DFT results

Q: What does r²SCAN and r²SCAN+rVV10 give for C4H4CuN3O3 (Pnma)?
A: The optical dielectric constant is 4.17, the ionic permittivity is 1.78, the n is 2.04, the optical anisotropy Δn is 0.864, the normal-incidence reflectance below the band gap is 0.117 and the electronic polarizability is 18.4 Å³ per formula unit.

Task: estimate the r2SCAN result for Al6O3(PO4)4 (No. 5).
Answer: optical dielectric constant 2.35, lowest optical phonon frequency at Γ 43 cm⁻¹ and frequency of the highest optical mode at the Γ point (LO–TO splitting included) 1241 cm⁻¹

Q: What does HSE06 give for Ba2RuF8 (No. 12)?
A: The optical dielectric constant is 2.28, the n is 1.51, the optical anisotropy Δn is 0.055, the normal-incidence reflectance below the band gap is 0.041 and the electronic polarizability is 14.1 Å³ per formula unit.

Task: estimate the HSE06 result for SrIn2Se4 (No. 66).
Answer: optical dielectric constant 6.01, n 2.45, optical anisotropy Δn 0.354, normal-incidence reflectance below the band gap 0.177 and electronic polarizability 30.3 Å³ per formula unit

Q: What does r2SCAN give for LiGa(SeO3)2 (No. 122)?
A: The optical dielectric constant is 3.13, the ionic permittivity is 4.03, the n is 1.77, the optical anisotropy Δn is 0.061, the normal-incidence reflectance below the band gap is 0.077 and the electronic polarizability is 13.6 Å³ per formula unit.

Task: estimate the r²SCAN+rVV10 and HSE06 result for Mn2PtS6 (No. 12).
Answer: optical dielectric constant 12.5, ionic permittivity 4.02, n 3.53, optical anisotropy Δn 1.627, normal-incidence reflectance below the band gap 0.312 and electronic polarizability 32.5 Å³ per formula unit

Q: What does HSE06 give for NaGa(SeO3)2 (No. 62)?
A: The optical dielectric constant is 3.21, the n is 1.79, the optical anisotropy Δn is 0.100, the normal-incidence reflectance below the band gap is 0.080 and the electronic polarizability is 13.1 Å³ per formula unit.

Q: What does HSE06 give for Mg4Mo2O9 (No. 15)?
A: The optical dielectric constant is 4.06, the n is 2.01, the optical anisotropy Δn is 0.073, the normal-incidence reflectance below the band gap is 0.113 and the electronic polarizability is 19.2 Å³ per formula unit.